Simulation summary

Aluminum on the silicon site in cubic TiFe2Si [Fm-3m] (in the growth limit that most favours this defect) was studied in r²SCAN with HSE06 band edges, where its formation energy at the VBM for charge state 0 equals 0.61 eV and its formation energy at the VBM for charge state -1 equals 0.62 eV.
Within r²SCAN with HSE06 band edges, magnesium on the copper site in hexagonal CuTb3SiSe7 [P63] (in the growth limit that most favours this defect) is found to have a formation energy at the VBM for charge state +1 of -0.39 eV and a formation energy at the VBM for charge state 0 of 1.93 eV.
A vacancy on the oxygen sublattice in alpha-quartz-type BAsO4 (Wyckoff position 6c at (0.13, 0.72, 0.29), growth conditions giving the defect its lowest formation energy) was studied in r²SCAN with HSE06 band edges (remark: further charges may be stable), where its formation energy at the VBM for charge state +2 equals -3.24 eV, its formation energy at the VBM for charge state +1 equals -0.77 eV and its formation energy at the VBM for charge state 0 equals 1.41 eV.
Within r²SCAN with HSE06 band edges, Li on Zn's site in La2ZnPdO6 [P21/c] (in equilibrium with the phases into which the crystal would decompose) (remark: further charges may be stable) is found to have a formation energy at the VBM for charge state 0 of 1.31 eV and a formation energy at the VBM for charge state -1 of 1.62 eV.
Within r²SCAN+rVV10 with HSE06 band edges, Si on Ga's site in Ga4SnSb2Se [I-42m] (in the growth that favours it most) (remark: further charges may be stable) is found to have a formation energy at the VBM for charge state +1 of 0.73 eV and a formation energy at the VBM for charge state 0 of 1.39 eV.
N on O's site in LiNbO3-type MgTiO3 [R3c] (in the growth that favours it most) was studied in r²SCAN with HSE06 band edges, where its formation energy at the VBM for charge state +3 equals -2.78 eV, its formation energy at the VBM for charge state +2 equals -1.26 eV, its formation energy at the VBM for charge state 0 equals 2.75 eV and its formation energy at the VBM for charge state -1 equals 4.93 eV.
Sulfur on the oxygen site in monoclinic C4H4CaO6 [C2/c] (8f site at (0.1, 0.46, 0.8), in equilibrium with the host's decomposition products) was studied in r²SCAN+rVV10 with HSE06 band edges, where its formation energy at the VBM for charge state 0 equals 1.25 eV.
Within r²SCAN with HSE06 band edges, chromium on the copper site in tetragonal Cu2AgSbS4 [I-42m] (in the growth limit that most favours this defect) (remark: further charges may be stable) is found to have a formation energy at the VBM for charge state 0 of 3.28 eV and a formation energy at the VBM for charge state -1 of 3.30 eV.
An antimony-on-arsenic antisite in tetragonal Al2SbAs [I-42d] (in the growth limit that most favours this defect) was studied in r²SCAN+rVV10 with HSE06 band edges, where its formation energy at the VBM for charge state 0 equals 0.17 eV.
O on As's site in cubic BAs [F-43m] (in the growth that favours it most) was studied in r²SCAN with HSE06 band edges, where its formation energy at the VBM for charge state +1 equals 4.45 eV, its formation energy at the VBM for charge state 0 equals 4.75 eV, its formation energy at the VBM for charge state -1 equals 6.07 eV and its formation energy at the VBM for charge state -2 equals 8.55 eV.
Within r²SCAN with HSE06 band edges, arsenic on the carbon site in 4H-SiC (growth environment in which the defect forms most readily, lattice site 2b (1/3, 2/3, 0.44)) (remark: further charges may be stable) is found to have a formation energy at the VBM for charge state +1 of 1.27 eV and a formation energy at the VBM for charge state 0 of 4.36 eV.
Within r²SCAN with HSE06 band edges, zirconium on the scandium site in trigonal GaScCu2O4 [P-3m1] (in the growth limit that most favours this defect) is found to have a formation energy at the VBM for charge state +1 of 0.05 eV and a formation energy at the VBM for charge state 0 of 2.52 eV.
Within r²SCAN with HSE06 band edges, bromine on the selenium site in orthorhombic Pd3Nb2Se8 [Pbam] (Wyckoff site 4h, x = 0.07, y = 0.38, z = 0.5, growth conditions giving the lowest defect formation energy) (remark: further charges may be stable) is found to have a formation energy at the VBM for charge state +1 of -0.11 eV, a formation energy at the VBM for charge state 0 of 0.68 eV and a formation energy at the VBM for charge state -1 of 1.86 eV.
Within r²SCAN with HSE06 band edges, O vacancy in HfSiO4 [I41/amd] (in the growth that favours it most) (remark: further charges may be stable) is found to have a formation energy at the VBM for charge state +2 of -4.36 eV, a formation energy at the VBM for charge state +1 of -1.54 eV and a formation energy at the VBM for charge state 0 of 1.53 eV.
Within r²SCAN with HSE06 band edges, a hafnium self-interstitial in rutile HfO2 (in the growth limit that most favours this defect) (remark: further charges may be stable) is found to have a formation energy at the VBM for charge state +4 of -12.37 eV, a formation energy at the VBM for charge state +3 of -8.56 eV, a formation energy at the VBM for charge state +2 of -4.64 eV, a formation energy at the VBM for charge state 0 of 4.66 eV and a formation energy at the VBM for charge state -1 of 9.81 eV.
Oxygen on the bismuth site in alpha-Bi2Mg3 (in the growth limit that most favours this defect) was studied in r²SCAN+rVV10 with HSE06 band edges, where its formation energy at the VBM for charge state +1 equals 1.54 eV and its formation energy at the VBM for charge state 0 equals 1.78 eV.
Within r²SCAN with HSE06 band edges, a vacancy on the oxygen sublattice in monoclinic NbAlO4 (4i, frac. coords. 0.14 0 0.03, growth conditions minimizing the defect's E_form) is found to have a formation energy at the VBM for charge state +2 of -5.11 eV, a formation energy at the VBM for charge state +1 of -1.24 eV, a formation energy at the VBM for charge state 0 of 2.97 eV and a formation energy at the VBM for charge state -1 of 7.56 eV.
Within r²SCAN+rVV10 with HSE06 band edges, oxygen on the sulfur site in hexagonal ZrS2 [P63mc] (Wyckoff 2a (0, 0, 0.12), at the chemical potential limit that most favors the defect) is found to have a formation energy at the VBM for charge state 0 of 0.70 eV.
Within r²SCAN with HSE06 band edges, nitrogen on the oxygen site in monoclinic Ga2Ba4O7 [P21/c] (Wyckoff 2a (0, 0, 0), at the chemical potential limit that most favors the defect) is found to have a formation energy at the VBM for charge state +3 of -2.45 eV, a formation energy at the VBM for charge state 0 of 1.86 eV and a formation energy at the VBM for charge state -1 of 4.01 eV.
Within r²SCAN+rVV10 with HSE06 band edges, a zirconium-on-scandium antisite in rhombohedral ZrIn3Sc3Se8 [R-3m] (in the growth limit that most favours this defect) is found to have a formation energy at the VBM for charge state +1 of 0.30 eV and a formation energy at the VBM for charge state 0 of 0.25 eV.
Magnesium on the copper site in monoclinic Ta2Cu3Tl3S8 [C2] (Wyckoff position 4c at (0.13, 0.25, 0.68), growth conditions giving the defect its lowest formation energy) was studied in r²SCAN+rVV10 with HSE06 band edges (remark: further charges may be stable), where its formation energy at the VBM for charge state +1 equals 0.15 eV, its formation energy at the VBM for charge state 0 equals 2.28 eV and its formation energy at the VBM for charge state -1 equals 4.94 eV.
Within r²SCAN with HSE06 band edges, O on N's site in Ca3B2N4 [Pnnm] (site 4g at 0.44 0.73 0, in the growth that favours it most) (remark: further charges may be stable) is found to have a formation energy at the VBM for charge state +1 of -1.19 eV and a formation energy at the VBM for charge state -1 of 5.12 eV.
Within r²SCAN with HSE06 band edges, O vacancy in Ba3(BO3)P [P63/mmc] (in the growth that favours it most) (remark: further charges may be stable) is found to have a formation energy at the VBM for charge state +2 of 0.20 eV, a formation energy at the VBM for charge state +1 of 0.32 eV and a formation energy at the VBM for charge state 0 of 1.17 eV.
Nitrogen on the selenium site in orthorhombic Ba2AsSe3Br [Pnma] (Wyckoff position 8d at (0.21, 0.0, 0.42), chemical potential limit that minimizes the defect formation energy) was studied in r²SCAN+rVV10 with HSE06 band edges, where its formation energy at the VBM for charge state +1 equals 3.31 eV, its formation energy at the VBM for charge state 0 equals 3.43 eV and its formation energy at the VBM for charge state -1 equals 4.37 eV.
Within r²SCAN with HSE06 band edges, chromium on the copper site in tetragonal GaCu2BS4 [I-4] (Wyckoff 2a (0, 0, 0), at the chemical potential limit that most favors the defect) is found to have a formation energy at the VBM for charge state +2 of 0.99 eV, a formation energy at the VBM for charge state +1 of 1.23 eV, a formation energy at the VBM for charge state 0 of 2.25 eV, a formation energy at the VBM for charge state -1 of 4.64 eV, a formation energy at the VBM for charge state -2 of 7.26 eV and a formation energy at the VBM for charge state -3 of 10.47 eV.
A mercury self-interstitial in monoclinic ZnHg2Te3 [Cc] (in the growth limit that most favours this defect) was studied in r²SCAN+rVV10 with HSE06 band edges (remark: further charges may be stable), where its formation energy at the VBM for charge state +2 equals 0.59 eV, its formation energy at the VBM for charge state +1 equals 1.24 eV and its formation energy at the VBM for charge state 0 equals 1.89 eV.
Within r²SCAN+rVV10 with HSE06 band edges, a tellurium self-interstitial in sulvanite-type TaCu3Te4 (in the growth limit that most favours this defect) (remark: further charges may be stable) is found to have a formation energy at the VBM for charge state +1 of 1.95 eV, a formation energy at the VBM for charge state 0 of 2.60 eV, a formation energy at the VBM for charge state -1 of 4.39 eV and a formation energy at the VBM for charge state -2 of 6.78 eV.
Within r²SCAN+rVV10 with HSE06 band edges, a cadmium-on-magnesium antisite in rhombohedral CdMgTeSe [R3m] (in the growth limit that most favours this defect) (remark: Its formation energy is below zero at every Fermi level, so either the crystal takes up this defect in bulk, or a competing phase that would limit it isn't listed) is found to have a formation energy at the VBM for charge state 0 of -0.20 eV.
A vacancy on the selenium sublattice in hexagonal MoW2Se2S4 [P-6m2] (in the growth limit that most favours this defect) was studied in r²SCAN+rVV10 with HSE06 band edges, where its formation energy at the VBM for charge state 0 equals 1.54 eV and its formation energy at the VBM for charge state -1 equals 2.86 eV.
Within r²SCAN+rVV10 with HSE06 band edges, a sulfur-on-cadmium antisite in tetragonal Cd4MgS5 [I-4] (in the growth limit that most favours this defect) is found to have a formation energy at the VBM for charge state +3 of 1.56 eV, a formation energy at the VBM for charge state +2 of 1.12 eV, a formation energy at the VBM for charge state +1 of 1.41 eV, a formation energy at the VBM for charge state 0 of 2.21 eV, a formation energy at the VBM for charge state -1 of 3.96 eV and a formation energy at the VBM for charge state -2 of 6.07 eV.
Within r²SCAN+rVV10 with HSE06 band edges, neodymium on the indium site in tetragonal In2AsP [P-4m2] (in the growth limit that most favours this defect) is found to have a formation energy at the VBM for charge state 0 of 1.83 eV.
Within r²SCAN with HSE06 band edges, F on O's site in La3Ga5SnO14 [P321] (site 2d at 1/3 2/3 0.82, in the growth that favours it most) (remark: By its imaginary polar vibration the perfect crystal would distort at 0 K, and these numbers are for the undistorted form) is found to have a formation energy at the VBM for charge state +1 of -2.70 eV, a formation energy at the VBM for charge state 0 of 2.22 eV and a formation energy at the VBM for charge state -1 of 5.92 eV.